First-principles data

Al₂AuBaMg in No. 44 by DFT (r2SCAN) → elastic constant (C44) 34.9 GPa, elastic constant (C55) 35.2 GPa, elastic constant (C66) 24.1 GPa
BeS₂Zn in No. 8 by DFT (r2SCAN) → elastic constant (C46) -3.4 GPa
CHCl3 in Pnma by r2SCAN+rVV10 → elastic constant (C11) 14.9 GPa, elastic constant (C12) 5.8 GPa, elastic constant (C13) 5.7 GPa, elastic constant (C22) 17.4 GPa, elastic constant (C23) 6.0 GPa, elastic constant (C33) 21.4 GPa
PuNi4 in C2/m by DFT (r2SCAN) → elastic constant (C46) 9.7 GPa
NbRu₃Ta₄ in No. 123 by DFT (r2SCAN) → elastic constant (C11) 384 GPa, elastic constant (C12) 205 GPa, elastic constant (C13) 172 GPa, elastic constant (C33) 416 GPa, elastic constant (C44) 93.0 GPa, elastic constant (C66) 109 GPa
GaO₃PSe in No. 1 by DFT (r2SCAN) → elastic constant (C11) 57.7 GPa, elastic constant (C12) 10.2 GPa, elastic constant (C13) 11.6 GPa, elastic constant (C22) 61.3 GPa, elastic constant (C23) 18.5 GPa, elastic constant (C33) 73.6 GPa
Ag₃Zn₇ in No. 12 by DFT (r2SCAN) → elastic constant (C46) 2.9 GPa
CsC2AsH6Se2 in C2/c by DFT (r2SCAN) (remark: elastically unstable) → elastic constant (C46) -3.6 GPa
BiMgSbSr₂ in No. 36 by r2SCAN+rVV10 → elastic constant (C44) 16.3 GPa, elastic constant (C55) 28.0 GPa, elastic constant (C66) 30.6 GPa
CaF₆Ir in No. 148 by DFT (r2SCAN) → elastic constant (C15) -5.0 GPa
Co₅NiO₁₂ in No. 2 by r2SCAN+U+rVV10 → elastic constant (C24) -0.3 GPa, elastic constant (C25) -5.3 GPa, elastic constant (C26) -5.0 GPa, elastic constant (C34) 0.1 GPa, elastic constant (C35) 0.0 GPa, elastic constant (C36) -1.2 GPa
Ba3Si6O12N2 in P-3 by DFT (r2SCAN) → elastic constant (C15) -11.6 GPa
Au₆HfPd₂ in No. 12 by DFT (r2SCAN) → elastic constant (C46) -1.9 GPa
HfIn₃NiRh₂Zr₂ in No. 38 by DFT (r2SCAN) → elastic constant (C11) 181 GPa, elastic constant (C12) 115 GPa, elastic constant (C13) 113 GPa, elastic constant (C22) 223 GPa, elastic constant (C23) 122 GPa, elastic constant (C33) 219 GPa
Sr3Te4O11 in P-1 by DFT (r2SCAN) → elastic constant (C24) -6.6 GPa, elastic constant (C25) -3.3 GPa, elastic constant (C26) -9.1 GPa, elastic constant (C34) -1.0 GPa, elastic constant (C35) 10.2 GPa, elastic constant (C36) 0.9 GPa
α-bismuth tetratitanate by DFT (r2SCAN) → elastic constant (C44) 83.4 GPa, elastic constant (C55) 63.7 GPa, elastic constant (C66) 59.7 GPa, elastic constant (C15) -3.8 GPa, elastic constant (C25) -16.7 GPa, elastic constant (C35) -5.5 GPa
InNi₂SSe₂ in No. 9 by DFT (r2SCAN) → elastic constant (C11) 94.2 GPa, elastic constant (C12) 42.7 GPa, elastic constant (C13) 50.4 GPa, elastic constant (C22) 95.3 GPa, elastic constant (C23) 40.3 GPa, elastic constant (C33) 106 GPa
CrO₆V₂ in No. 2 by r2SCAN+U → elastic constant (C45) -11.5 GPa, elastic constant (C46) -5.2 GPa, elastic constant (C56) -3.4 GPa
MoO₆TaV₂ in No. 146 by r2SCAN+U and HSE06 → elastic constant (C15) 10.8 GPa
Au₄Ba₃Zn₇ in No. 12 by DFT (r2SCAN) → elastic constant (C46) 1.1 GPa
Sr6RhAg2 in P21/c by DFT (r2SCAN) → elastic constant (C44) 9.8 GPa, elastic constant (C55) 6.8 GPa, elastic constant (C66) 10.7 GPa, elastic constant (C15) -1.1 GPa, elastic constant (C25) 1.2 GPa, elastic constant (C35) -2.0 GPa
KNaS in Pnma by DFT (r2SCAN) → elastic constant (C44) 22.0 GPa, elastic constant (C55) 16.4 GPa, elastic constant (C66) 19.1 GPa
Ir₃Mg₂Ta₂ in No. 166 by DFT (r2SCAN) → elastic constant (C11) 306 GPa, elastic constant (C12) 130 GPa, elastic constant (C13) 98.1 GPa, elastic constant (C33) 182 GPa, elastic constant (C44) 68.1 GPa, elastic constant (C14) 16.7 GPa
Ca4TbO(BO3)3 in Cm by DFT (r2SCAN) → elastic constant (C11) 179 GPa, elastic constant (C12) 70.5 GPa, elastic constant (C13) 86.1 GPa, elastic constant (C22) 184 GPa, elastic constant (C23) 72.0 GPa, elastic constant (C33) 170 GPa